First-principles data

With PET-MAD-S 1.6 (machine-learned potential), we obtain for Zr₃Si₃N₈ (space group R3, No. 146) a volume of the conventional unit cell (hexagonal axes, Z = 3) of 491.7 Å³.
With PET-OMat-S (machine-learned potential), we obtain for K₂VCl₅Br (space group I4mm, No. 107) a volume of the conventional unit cell (18 atoms) of 510.3 Å³.
With rVV10, we obtain for Sb₈Se₃ (space group R3̄m, No. 166) a volume of the conventional unit cell (hexagonal axes) of 1023 Å³ and a number of formula units Z of 3.
Calculations on Hg8S6TeSe (space group Pm) with SOGGA yield a volume of the conventional unit cell of 425.5 Å³, a number of formula units Z of 1 and a volume per atom of 26.59 Å³.
Calculations on B2 rubidium chloride with r2SCAN+rVV10 yield a volume of the conventional unit cell (Z = 1) of 58.74 Å³.
With MACE-MPA-0 (machine-learned potential), we obtain for In5NAs4 (space group Imm2) a volume of the conventional unit cell (Z = 2) of 526.1 Å³ and a volume per atom of 26.30 Å³.
Calculations on Mg₄ZnTe₅ (space group R3m, No. 160) with PET-MAD-S 1.6 (machine-learned potential) yield a volume of the conventional unit cell (hexagonal axes) of 978.9 Å³ and a number of formula units Z of 3.
With PET-OMAD-S (machine-learned potential), we obtain for KAuS (space group Cmcm, No. 63) a volume of the conventional unit cell of 323.2 Å³ and a number of atoms in the cell of 12.
With DFT-PBE, we obtain for Zr₂Al (space group I4/mcm, No. 140) a volume of the conventional unit cell (Z = 4) of 252.6 Å³.
Calculations on BiSbSTe2 (space group R3m) with DFT (LDA) yield a volume of the conventional unit cell (hexagonal axes) of 439.6 Å³, a number of atoms in the cell of 15 and a volume per atom of 29.31 Å³.
Calculations on CdHSI (space group Pmn21) with optB86b-vdW yield a volume of the conventional unit cell of 188.8 Å³ and a number of atoms in the cell of 8.
With r2SCAN+D3(BJ), we obtain for beryllium selenide (space group P3̄m1, No. 164) a volume of the conventional unit cell (Z = 2) of 73.06 Å³.
Calculations on Li₃Al₃Se₄S₂ (space group Pna2₁, No. 33) with r2SCANh yield a volume of the conventional unit cell of 1061 Å³ and a number of formula units Z of 4.
Calculations on antiperovskite Sr₃SnO with optB88-vdW yield a volume of the conventional unit cell of 136.1 Å³ and a number of formula units Z of 1.
Calculations on full-Heusler DyPd₂Pb with DFT-PBEsol yield a volume of the conventional unit cell of 311.9 Å³ and a number of atoms in the cell of 16.
With DFT-PBEsol, we obtain for Sc₂GaAlO₆ (space group R3, No. 146) a volume of the conventional unit cell (hexagonal axes) of 309.8 Å³ and a number of atoms in the cell of 30.
Calculations on Co₄CuAl₅ (space group C2/m, No. 12) with SevenNet-l3i5 (machine-learned potential) yield a volume of the conventional unit cell (20 atoms) of 239.6 Å³.
With DFT (r2SCAN), we obtain for LiRh₂Al (space group Fm3̄m, No. 225) a volume of the conventional unit cell of 202.4 Å³, a number of atoms in the cell of 16 and a volume per atom of 12.65 Å³.
Calculations on CsHf(OH)₅ (space group Cm, No. 8) with DFT (r2SCAN) yield a volume of the conventional unit cell of 271.7 Å³ and a number of formula units Z of 2.
Calculations on RbSrCO3F (space group P-6m2) with SevenNet-l3i5 (machine-learned potential) yield a volume of the conventional unit cell (Z = 1) of 121.1 Å³.
With DFT (r2SCAN), we obtain for Ag₂F₃ (space group C2/c, No. 15) a volume of the conventional unit cell (20 atoms) of 292.2 Å³.
Calculations on TiNb2WP4 (space group Pmm2) with HISS yield a volume of the conventional unit cell of 119.4 Å³ and a number of formula units Z of 1.
With r2SCAN+U, we obtain for tripotassium hexafluorocobaltate (space group I4/m, No. 87) a volume of the conventional unit cell of 323.4 Å³ and a number of formula units Z of 2.
With SevenNet-l3i5 (machine-learned potential), we obtain for B32 LiGa a volume of the conventional unit cell of 245.4 Å³ and a number of formula units Z of 8.
Calculations on Na₂VCoH₆ (space group Fm3̄m, No. 225) with r2SCAN+rVV10 yield a volume of the conventional unit cell of 346.8 Å³ and a number of formula units Z of 4.
Calculations on HfFeGe (space group I4/mmm, No. 139) with DFT-PBEsol yield a volume of the conventional unit cell of 183.9 Å³, a number of formula units Z of 4 and a volume per atom of 15.32 Å³.
Calculations on C6H9TlF3NO (space group P21/c) with HSE06+D3(BJ) yield a volume of the conventional unit cell (84 atoms) of 844.6 Å³.
With rigid-ion Morse (force field), we obtain for Mg₂GeSi₂O₈ (space group C2/m, No. 12) a volume of the conventional unit cell of 271.9 Å³ and a number of formula units Z of 2.
With hybrid DFT (HSE06), we obtain for indium orthoarsenate (space group Cmcm, No. 63) a volume of the conventional unit cell of 318.0 Å³ and a number of formula units Z of 4.
With r2SCAN+rVV10, we obtain for cubic lanthanum titanium trioxide a volume of the conventional unit cell of 60.35 Å³, a number of formula units Z of 1 and a volume per atom of 12.07 Å³.
With DFT (r2SCAN), we obtain for Mg3ZnS4 (space group Pmn21) a volume of the conventional unit cell (16 atoms) of 349.3 Å³.
Calculations on GaIn2AlN4 (space group Cmmm) with DFT-PBEsol yield a volume of the conventional unit cell (16 atoms) of 177.0 Å³.